D022 HfGa3 (I4/mmm)
functional: r2SCAN
unit cell volume: 134.3 Å³
number of formula units Z: 2

Rb2Ga2Se3 (C2/m)
functional: r²SCAN+rVV10
unit cell volume (Z = 4): 824.3 Å³

Ruddlesden-Popper Sr2SnO4 (I4/mmm)
functional: r2SCAN
unit cell volume (Z = 2): 208.9 Å³
volume per atom: 14.92 Å³

YTiNb2Ge2 (P4mm)
functional: r2SCAN
unit cell volume: 115.3 Å³
number of formula units Z: 1

IrCoCu2Al6 (P3m1)
functional: PBEsol
unit cell volume (Z = 1): 145.4 Å³
volume per atom: 14.54 Å³

NbCuAl (P63/mmc)
functional: vdW-DF3-opt1
unit cell volume: 88.88 Å³
number of atoms in the cell: 6

ordered In0.5Al0.5P0.25Sb0.75 (R3m)
functional: PBEsol
unit cell volume (hexagonal axes, 24 atoms): 705.5 Å³

Cu2PdSn (Fm-3m)
functional: WC
unit cell volume: 233.8 Å³
number of atoms in the cell: 16
volume per atom: 14.61 Å³

CsC2N2Br (R-3m)
functional: PBEsol
unit cell volume (hexagonal axes, Z = 3): 597.6 Å³
volume per atom: 33.20 Å³

EuPbHfTiO6 (F-43m)
functional: PBE
unit cell volume (40 atoms): 529.0 Å³

InSn4Sb7 (P3m1)
functional: r²SCAN+rVV10
unit cell volume (12 atoms): 349.9 Å³

InAlPAs (P3m1)
functional: PBEsol
unit cell volume: 96.44 Å³
number of formula units Z: 1

BaMn2Si2 (I4/mmm)
functional: r2SCAN
unit cell volume: 207.4 Å³
number of atoms in the cell: 10

Y2CuPtGa4Al8 (I4/mmm)
functional: r2SCAN
unit cell volume: 570.4 Å³
number of atoms in the cell: 32

ScZrRh2 (Fm-3m)
functional: AM05
unit cell volume: 268.3 Å³
number of atoms in the cell: 16
volume per atom: 16.77 Å³

FeF4 (I-42m)
functional: rVV10
remark: doubtful: two programs disagree under rVV10
unit cell volume (10 atoms): 132.9 Å³

C4H4O2 (P-1)
functional: rVV10
unit cell volume (Z = 2): 195.8 Å³

Er3GaS6 (Cmc21)
functional: r2SCAN
unit cell volume: 888.8 Å³
number of atoms in the cell: 40

BaLaInO4 (Pca21)
functional: r2SCAN
unit cell volume (28 atoms): 459.2 Å³
volume per atom: 16.40 Å³

Ni5In (Cmmm)
functional: r2SCAN
unit cell volume: 143.3 Å³
number of atoms in the cell: 12
volume per atom: 11.94 Å³

Mg2SbBr (P-6m2)
functional: PBEsol
unit cell volume (Z = 1): 117.9 Å³

Y6InAlN8 (C2/m)
functional: PBEsol
unit cell volume: 426.8 Å³
number of formula units Z: 2
volume per atom: 13.34 Å³

InBiO4 (Cmmm)
functional: r²SCAN+D3(BJ)
unit cell volume: 159.0 Å³
number of atoms in the cell: 12
volume per atom: 13.25 Å³

CuAuO3 (Cc)
functional: r²SCAN+rVV10
unit cell volume (20 atoms): 225.8 Å³

HfPd (Pmma)
functional: HSE06
unit cell volume: 73.53 Å³
number of formula units Z: 2

VB (Pnma)
functional: PBEsol
unit cell volume (8 atoms): 71.14 Å³

ThGeO4 (I41/amd)
functional: r2SCAN
unit cell volume (Z = 4): 346.6 Å³

Na3Li2UO6 (C2/m)
functional: r2SCAN
unit cell volume (Z = 2): 275.5 Å³

Na6(PF6)F6 (P-1)
functional: r2SCAN
unit cell volume: 258.6 Å³
number of atoms in the cell: 19

Co7Pt (Fmm2)
functional: PBEsol
unit cell volume (Z = 4): 353.0 Å³

K2SnI6 (P4/mnc)
functional: MACE-MPA-0 (machine-learned potential)
unit cell volume (18 atoms): 803.2 Å³

claudetite (As2O3) (P21/c)
functional: MACE-MPA-0+D3(BJ) (machine-learned potential)
unit cell volume: 330.9 Å³
number of atoms in the cell: 20
volume per atom: 16.54 Å³